[DFT-r2SCAN] ScHfZnIn (space group P4mm): modulus of rigidity = 42.6 GPa, E = 111 GPa, negative ratio of transverse to axial strain = 0.30, ρ = 8.44 g/cm^3, bulk modulus B = 93.7 GPa, universal anisotropy factor AU = 2.2
[SCAN+rVV10] Mn3N2 (space group P4/mmm), Mn-site Lu (14-fold site), 1 of 24 replaced: density of states within about 0.4 eV of the Fermi energy = 0.393 states/eV per atom, spin polarisation near the Fermi level = -4.01 %, total spin magnetic moment of the cell = 4.001 μ_B, highest spin magnetic moment among all atomic sites = 3.346 μ_B
[HSE06+SOC] MgCdTe2 (space group P3m1), n-type conduction: S (300 K, doping 1e+18 cm⁻³) = -500 μV K⁻¹, S (300 K, doping 1e+19 cm⁻³) = -305 μV K⁻¹, S (300 K, doping 1e+20 cm⁻³) = -131 μV K⁻¹, S (300 K, doping 1e+21 cm⁻³) = -28 μV K⁻¹
[optB88-vdW] HgTe (space group P3_221): minimum optical phonon frequency ω_min at the Γ point (imaginary modes negative) = 23.33 cm⁻¹
[B3LYP] ZnB2GeO6 (space group R-3): minimum optical phonon frequency ω_min at the Γ point (imaginary modes negative) = 162.2 cm⁻¹
[r2SCAN+rVV10] SrZn2Bi2 (space group Fmmm): worst-axis resistivity scaling figure of merit ρ0 × λ = 156 ×10⁻¹⁶ Ω m²
[DFT-PBEsol] WTiMo2S8 (space group P3m1), Mo-site Cr (site 1 of 2), 1 of 6 replaced: density of states within about 0.4 eV of the Fermi energy = 0.140 states/eV per atom
[DFT-r2SCAN] Nb2WCo4Ag (space group Pmmm), uniaxially strained by -3% along [100]: volume per atom = 13.3 Å³/atom
[r2SCAN with HSE06 band edges] beta-LiAsSe2, antisite As on the Li sublattice, in the growth environment that most promotes this defect (remark: further charges may be stable): E_form at the VBM (q = +2) = -0.70 eV, E_form at the VBM (q = +1) = 0.50 eV, E_form at the VBM (q = 0) = 1.76 eV
[DFT-r2SCAN] Sr2AgSn (space group P4/mmm): real relative permittivity (n² − k²) at 633 nm = -2.2, ε2 at 633 nm = 13
[r2SCAN+rVV10] Cs2ScZr5N8 (space group P-3m1): volume per atom = 14.5 Å³/atom
[r2SCAN+SOC] AlSb (space group P4_2/mnm) (remark: The undoped crystal's own electrons and holes change the coefficient by 10 μV/K or more up to 10¹⁸ per cm³ at 900 K, and the second set's often at heavier doping and lower temperature too. Those values hang on the gap, and on giving electrons and holes the same relaxation time. r2SCAN usually makes a gap too narrow. HSE06 gives these bands a gap of 1.12 eV): electrical conductivity per relaxation time σ/τ of the undoped material at 600 K = 0.00056 ×10¹⁸ per Ω m s, electrical conductivity per relaxation time σ/τ of the undoped material at 900 K = 0.021 ×10¹⁸ per Ω m s
[r2SCAN with HSE06 band edges] MgCd7O8 (space group P3m1), Pr on Cd's site, site 3d at 0.5 0.5 0.99, in the growth that favours it most (remark: further charges may be stable; Its formation energy is below zero at every Fermi level, so either the crystal takes up this defect in bulk, or a competing phase that would limit it isn't listed): E_form at the VBM (q = +1) = -2.01 eV
[DFT-PBEsol] Ir2PtCuAl8 (space group P422): density of states within about 0.4 eV of the Fermi energy = 0.420 states/eV per atom
[r2SCAN+rVV10] glassy Sb0.5Se0.5 (remark: a learned potential made the glass): electronic dielectric constant = 13.8, static dielectric constant = 30.5
[DFT-r2SCAN] Ni4PtCu4 (space group I4/mmm): DOS at the Fermi level = 0.78 per eV per atom
[DFT-HSE06] type-II clathrate Ge (space group Fd-3m): Seebeck coefficient α at 900 K without doping = -596 μV K⁻¹
[r2SCAN+rVV10 with HSE06 band edges] P-4m2 AlInP2(100) [zincblende (110)] on I-42d ZnSnP2(110): valence band offset ΔEv (positive if lower in ZnSnP2) = -0.303 eV, conduction band offset ΔEc (positive if lower in ZnSnP2) = 0.167 eV
[DFT-r2SCAN] NiRhCu6 (space group P4/mmm): mean atoms-in-molecules (AIM) basin volume for Ni = 11.5 Å³, mean atoms-in-molecules (AIM) basin volume for Rh = 15.4 Å³, mean atoms-in-molecules (AIM) basin volume for Cu = 11.0 Å³
[r2SCAN shifted to the HSE06 gap] Tl3CuZn2F9 (space group C2/m): RI (long-wavelength limit) = 1.78, clamped-ion dielectric permittivity ε(∞) = 3.17, index of refraction n for 589 nm light = 1.81, long-wavelength Δn = 0.040, birefringence at a wavelength of 589 nm = 0.047, constringence = 32
[r2SCAN+SOC] In3AsTeSe2 (space group Cm), electrons (remark: The undoped crystal's own electrons and holes change the coefficient by 10 μV/K or more up to 10¹⁸ per cm³ at 900 K, and the second set's often at heavier doping and lower temperature too. Those values hang on the gap, and on giving electrons and holes the same relaxation time. r2SCAN usually makes a gap too narrow. HSE06 gives these bands a gap of 1.10 eV): peak relaxation-time-normalized power factor at 600 K with S at least 100 μV K⁻¹ in absolute value = 3.5 ×10¹⁰ W/(m K² s), peak relaxation-time-normalized power factor at 900 K with S at least 100 μV K⁻¹ in absolute value = 10 ×10¹⁰ W/(m K² s)
[DFT-r2SCAN] ScNi2Ga3 (space group P6/mmm): ωp = 4.85 eV, Fermi velocity vF (rms) = 5.65 ×10⁵ m/s, ρλ = 12.7 ×10⁻¹⁶ Ω m², ħω_p,min = 4.72 eV, Drude plasma energy (maximum over directions) = 5.10 eV, ρλ product along the best axis = 12.0 ×10⁻¹⁶ Ω m²
[r2SCAN with HSE06 band edges] CdSiP2 chalcopyrite, antisite P on the Si sublattice: emission linewidth at 300 K for hole capture by the 0 charge state = 0.33 eV
[DFT-r2SCAN] Ra2InO3Br (space group P4/nmm): In 5s PDOS per atom integrated over occupied states = 0.6, indium 5s band centre (filled states only, valence band top at zero) = -4.66 eV, In 5p PDOS per atom integrated over occupied states = 0.8, indium 5p band centre (filled states only, valence band top at zero) = -2.61 eV, O 2p PDOS per atom integrated over occupied states = 5.2, oxygen 2p band centre (filled states only, valence band top at zero) = -1.19 eV